K$_{2}$Th$_{2}$P$_{3}$F [R$\bar{3}$m, rhombohedral] by DFT-r2SCAN → high-frequency dielectric constant 7.56, frequency of the lowest-lying optic mode at the zone centre 52 cm⁻¹, maximum phonon frequency ω$_{max}$ at Γ (with NAC) 310 cm⁻¹, lowest polar phonon frequency 101 cm⁻¹, birefringence in the static limit 1.71
BaCaI$_{4}$ [C2/m, monoclinic] by r²SCAN+rVV10 → mass density 4.14 g cm⁻³, ΔE vs. competing phases 70 meV atom⁻¹, cohesive energy E$_{c}$ 3.61 eV atom⁻¹
HfSn2S5Se [Cm], sheet, 1 layer by PET-OMAD-S+D3(BJ) (machine-learned potential) → cleavage energy 0.52 J/m²
L12 Ni$_{3}$Ge by DFT-PBEsol → formation energy per atom -0.35 eV atom⁻¹; vs experiment: formation enthalpy = -117 kJ/mol
LiMn$_{4}$AsTe$_{3}$ [P222$_{1}$, orthorhombic] by r²SCAN+rVV10 → site magnetic moment (max.) 4.05 Bohr magnetons, μ_0M_s 0.00 T, E(lowest non-FM order) − E(FM) -378 meV per magnetic atom
PaCI [P4/nmm, tetragonal] by r²SCAN+rVV10 → E$_{exfol}$ 18.7 meV/Å^2
In$_{3}$AsSe$_{3}$ [Cm, monoclinic] by r²SCAN+rVV10 → electron density-of-states effective mass 0.13 m_0, lightest principal electron mass 0.10 m_0, electron effective mass in the heaviest direction 0.19 m_0, energy separation to the next conduction band at the CBM 1.40 eV, DOS effective mass m$_{d}$* for holes 1.16 m_0, hole effective mass in the lightest direction 0.18 m_0
CsRb$_{2}$K$_{2}$F$_{5}$ [Immm, orthorhombic] by DFT-r2SCAN → high-frequency dielectric constant 2.09